DFT results

[DFT (r2SCAN)] Sr2PdAl4Si3 (space group P-4m2): unscreened plasma energy of free electrons = 3.69 eV, least unscreened plasma energy over polarisations = 1.14 eV, lowest plasmon = 13.67 eV, sunlight absorbed by an opaque piece = 41 %, daylight through a 10 nm film = 27 %, width of hyperbolic range = 0.16 eV
[r²SCAN+rVV10] Sr9Bi3N2 (space group P-3m1): unscreened plasma energy of free electrons = 2.09 eV, least unscreened plasma energy over polarisations = 2.02 eV, lowest plasmon = 9.94 eV, sunlight absorbed by an opaque piece = 69 %, daylight through a 10 nm film = 66 %, width of hyperbolic range = 0.00 eV
[r²SCAN+rVV10] Nd3MnBi5 (space group P63/mcm): unscreened plasma energy of free electrons = 3.34 eV, least unscreened plasma energy over polarisations = 2.23 eV, lowest plasmon = 14.47 eV, sunlight absorbed by an opaque piece = 44 %, daylight through a 10 nm film = 21 %, width of hyperbolic range = 0.00 eV
[DFT (r2SCAN)] SrAgGa (space group P-6m2): unscreened plasma energy of free electrons = 5.51 eV, least unscreened plasma energy over polarisations = 5.31 eV, plasmonic quality −ε1/ε2 at 633 nm = 1.5, sunlight absorbed by an opaque piece = 30 %, daylight through a 10 nm film = 51 %